DFT (r2SCAN) predicts that Al4 Pt2 Ti1 (R-3m, No. 166) has a unit cell volume (hexagonal axes) of 331.2 Å³, a number of atoms in the cell of 21 and a volume per atom of 15.77 Å³.

DFT-PBEsol gives S2 Sb1 Sc1 (C2/c, No. 15) a unit cell volume (16 atoms) of 367.4 Å³ and a volume per atom of 22.96 Å³.

r2SCAN+rVV10 gives As6 Ca5 Ga2 (Pbam, No. 55) a unit cell volume (Z = 2) of 612.8 Å³.

r2SCANh predicts that KCu2NbS4 (Ama2) has a unit cell volume (Z = 4) of 758.1 Å³.

r2SCAN+U gives Fe1 Li3 O4 (Pmn2_1, No. 31) a unit cell volume of 164.5 Å³ and a number of formula units Z of 2.

DFT-PBEsol predicts that Be2 K1 Li1 P2 (P-3m1, No. 164) has a unit cell volume of 99.36 Å³ and a number of formula units Z of 1.

optB88-vdW gives Nb1 S3 Se1 Ti1 (P3m1, No. 156) a unit cell volume of 245.8 Å³ and a number of formula units Z of 2.

DFT (r2SCAN) gives Al1 Co4 (C2/m, No. 12) (remark: doubtful) a unit cell volume of 115.2 Å³ and a number of atoms in the cell of 10.

DFT (LDA) predicts that Mo1 N2 Ti3 (Imm2, No. 44) has a unit cell volume (Z = 2) of 143.3 Å³.

DFT (r2SCAN) predicts that LaNiMn2N3 (I4/mmm) has a unit cell volume (Z = 4) of 345.0 Å³.

DFT-PBE gives fluorite-type LuH2 (Fm-3m, No. 225) a unit cell volume of 126.0 Å³ and a number of atoms in the cell of 12.

PET-OMAD-S (machine-learned potential) predicts that Ag1 Br1 Cl1 Na1 (R3m, No. 160) has a unit cell volume (hexagonal axes) of 272.9 Å³ and a number of formula units Z of 3.

DFT (r2SCAN) gives RaPdAs (P213) a unit cell volume (12 atoms) of 327.0 Å³.

DFT (r2SCAN) predicts that Ge1 Zr1 (Fm-3m, No. 225) has a unit cell volume (8 atoms) of 163.8 Å³.

DFT (r2SCAN) predicts that Ba1 Pt1 Sn3 (I4mm, No. 107) has a unit cell volume (Z = 2) of 271.6 Å³ and a volume per atom of 27.16 Å³.

B3LYP predicts that LuCoC2 (Amm2) has a unit cell volume of 93.44 Å³ and a number of atoms in the cell of 8.